{"formula": "potassium trithiostannate", "sg": "P-1, No. 2", "case": "119Sn Mössbauer effect", "xc": "r2SCAN+rVV10", "isomer shift against CaSnO3 or SnO2 (Sn) [mm/s]": 1.29, "quadrupole splitting (Sn) [mm/s]": 1.33, "field gradient Vzz (Sn) [×10²¹ V/m²]": -14.0, "field gradient's asymmetry (Sn)": 0.96}
{"formula": "SnTiGaCl6", "sg": "C2, No. 5", "case": "119Sn Mössbauer effect", "xc": "r2SCAN+rVV10", "isomer shift against CaSnO3 or SnO2 (Sn) [mm/s]": 4.14, "quadrupole splitting (Sn) [mm/s]": 0.57, "field gradient Vzz (Sn) [×10²¹ V/m²]": 6.00, "field gradient's asymmetry (Sn)": 1}
{"formula": "Sn2AgPt", "sg": "P-3m1, No. 164", "case": "119Sn Mössbauer effect", "xc": "DFT-r2SCAN", "isomer shift against CaSnO3 or SnO2 (Sn) [mm/s]": 2.03, "quadrupole splitting (Sn) [mm/s]": -0.42, "field gradient Vzz (Sn) [×10²¹ V/m²]": 5.01, "field gradient's asymmetry (Sn)": 0.00}
{"formula": "SnZnAg3", "sg": "P2_1/m, No. 11", "case": "119Sn Mössbauer effect", "xc": "DFT-r2SCAN", "isomer shift against CaSnO3 or SnO2 (Sn) [mm/s]": 2.28, "quadrupole splitting (Sn) [mm/s]": 0.61, "field gradient Vzz (Sn) [×10²¹ V/m²]": -7.21, "field gradient's asymmetry (Sn)": 0.27}